Calculated properties

[r²SCAN + spin-orbit coupling] Ag2VO2(AsO4) (P-1) (remark: The undoped crystal's own electrons and holes change the coefficient by 10 μV/K or more up to 10¹⁸ per cm³ at 900 K, and the second set's often at heavier doping and lower temperature too. Those values hang on the gap, and on giving electrons and holes the same relaxation time. r2SCAN usually makes a gap too narrow. HSE06 gives these bands a gap of 2.88 eV; The holes are so heavy that they may hop rather than move in bands, which the calculation assumes): intrinsic thermopower along the most conductive direction at 900 K = -820 μV/K, Seebeck coeff. (intrinsic, 2nd most conductive direction, 900 K) = 67 μV/K, zero-doping Seebeck coefficient at 900 K in the third most conductive principal direction = 346 μV/K
[r²SCAN + spin-orbit coupling] GeAs2 (germanium diarsenide) (No. 55) (remark: The undoped crystal's own electrons and holes change the coefficient by 10 μV/K or more up to 10¹⁸ per cm³ at 900 K, and the second set's often at heavier doping and lower temperature too. Those values hang on the gap, and on giving electrons and holes the same relaxation time. r2SCAN usually makes a gap too narrow. HSE06 gives these bands a gap of 1.24 eV): S (undoped, 600 K) = -423 μV/K, S (undoped, 900 K) = -296 μV/K
[r²SCAN + spin-orbit coupling] InSbSe3 (Cmc21) (remark: The undoped crystal's own electrons and holes change the coefficient by 10 μV/K or more up to 10¹⁸ per cm³ at 600 K and up to 10¹⁹ at 900 K, and the second set's often at heavier doping and lower temperature too. Those values, of which some even have their sign reversed, hang on the gap, and on giving electrons and holes the same relaxation time. r2SCAN usually makes a gap too narrow. HSE06 gives these bands a gap of 0.58 eV): S (undoped, 300 K) = -134 μV/K, S (undoped, 600 K) = -53 μV/K, S (undoped, 900 K) = -39 μV/K
[HSE06 + spin-orbit coupling] Ga7Cs (No. 166): S (undoped, 300 K) = -31 μV/K, S (undoped, 600 K) = -44 μV/K, S (undoped, 900 K) = -48 μV/K